DFT results

Compound & Space group & Method & Remark & Result \\
\hline
Sc$_{4}$Y$_{2}$O$_{9}$ & P6$_{3}$cm, #185 & DFT-r2SCAN & - & conventional cell volume (30 atoms) 387.0 Å³ \\
Nb$_{4}$TaHfN$_{6}$ & P3m1, #156 & DFT-PBE & - & volume of the conventional unit cell 133.0 Å³; number of atoms in the cell 12 \\
SnZnF$_{6}$ & R$\bar{3}$, #148 & DFT (LDA) & - & unit cell volume (hexagonal axes) 247.8 Å³; number of atoms in the cell 24 \\
Sb$_{2}$SO$_{6}$ & C2/c, #15 & DFT (LDA) & doubtful: it relaxed to a cell whose proportions differ from the given one's by over 8% & unit cell volume 457.3 Å³; number of atoms in the cell 36; volume per atom 12.70 Å³ \\
CuRh$_{5}$ & P4/mmm, #123 & vdW-DF2 & - & cell volume V (6 atoms) 90.37 Å³; volume per atom 15.06 Å³ \\
Ag$_{2}$Li$_{3}$ & P4/mmm, #123 & PET-OMat-S (machine-learned potential) & - & unit cell volume (10 atoms) 166.4 Å³ \\
BiSb$_{3}$Se$_{3}$ & R$\bar{3}$m, #166 & rVV10 & - & volume of the conventional unit cell (hexagonal axes) 1273 Å³; number of formula units Z 6 \\
AlInTe$_{2}$ & Cm, #8 & MACE-MPA-0 (machine-learned potential) & - & volume of the unit cell (16 atoms) 538.5 Å³ \\
ZnMgO$_{2}$ & R$\bar{3}$m, #166 & rigid-ion Morse (force field) & - & unit cell volume (hexagonal axes) 111.4 Å³; number of formula units Z 3 \\
Ni$_{2}$Mn & Fd$\bar{3}$m, #227 & DFT-PBE & - & cell volume V (24 atoms) 290.2 Å³ \\
NbN & Fm-3m & DFT-PBE & - & conventional cell volume 87.33 Å³; number of atoms in the cell 8 \\
RhCoTi$_{2}$ & P4/mmm, #123 & DFT-r2SCAN & - & cell volume 56.64 Å³; number of atoms in the cell 4; volume per atom 14.16 Å³ \\
In$_{4}$IrRh$_{3}$ & P4/mmm, #123 & DFT-r2SCAN & - & volume of the unit cell (8 atoms) 132.2 Å³ \\
ZnScZr2 & P4mm & DFT (LDA) & - & unit-cell volume (4 atoms) 78.13 Å³ \\
PbSnO3 & I4/mcm & DFT-r2SCAN & - & unit cell volume 270.5 Å³; number of formula units Z 4; volume per atom 13.53 Å³ \\
BaSrNi2O6 & P-6m2 & TM & - & unit cell volume (10 atoms) 124.9 Å³ \\
TiNb2Ge2 & P4/mbm & DFT-r2SCAN & - & volume of the conventional unit cell (10 atoms) 164.1 Å³; volume per atom 16.41 Å³ \\
C$_{5}$H$_{3}$ClN$_{2}$O$_{2}$ & P1, #1 & rVV10 & - & cell volume V 145.7 Å³; number of formula units Z 1 \\
GeSb$_{2}$Se$_{2}$Te$_{2}$ & R3m, #160 & rev-vdW-DF2 & - & cell volume (hexagonal axes) 594.0 Å³; number of atoms in the cell 21 \\
Al$_{2}$AuLa & Cmcm, #63 & DFT-r2SCAN & - & unit-cell volume 339.4 Å³; number of atoms in the cell 16; volume per atom 21.21 Å³ \\
Pb2Si3Ge5 & Imm2 & DFT-PBEsol & - & conventional cell volume 494.1 Å³; number of formula units Z 2 \\
Al$_{2}$La$_{2}$I & P6$_{3}$/mmc, #194 & DFT-PBE & - & conventional cell volume (Z = 2) 297.1 Å³ \\
TaSbO5 & Cmcm & PET-MAD-S 1.6 (machine-learned potential) & - & unit cell volume (28 atoms) 384.2 Å³; volume per atom 13.72 Å³ \\
Cu$_{3}$Nb$_{4}$ & I4/mmm, #139 & DFT-r2SCAN & - & unit cell volume (Z = 2) 214.9 Å³; volume per atom 15.35 Å³ \\
TiCr2AlC2 & P63/mmc & DFT-r2SCAN & - & volume of the conventional unit cell 133.6 Å³; number of atoms in the cell 12; volume per atom 11.13 Å³ \\
SnAuAg$_{2}$ & Cmcm, #63 & DFT-PBEsol & - & unit-cell volume (16 atoms) 300.5 Å³ \\
Ca3Zn3BiAs2H3 & R3 & PBEsol+D3 & - & conventional cell volume (hexagonal axes, Z = 3) 622.9 Å³ \\
bcc Fe & - & DFT-r2SCAN & - & volume of the conventional unit cell 23.53 Å³; number of atoms in the cell 2 \\
Be2Os(CN)6 & P-3m1 & r2SCAN+rVV10 & - & unit cell volume (Z = 1) 256.8 Å³ \\
K$_{2}$Fr$_{2}$OCl$_{2}$ & I4/mmm, #139 & DFT-r2SCAN & - & cell volume (Z = 2) 480.1 Å³ \\
MgSiN2 & P-6m2 & PET-MAD-S 1.6 (machine-learned potential) & - & volume of the unit cell (4 atoms) 53.63 Å³ \\
ZrCu$_{2}$S$_{3}$ & C2/m, #12 & DFT-HSE06 & - & unit cell volume (Z = 4) 461.2 Å³ \\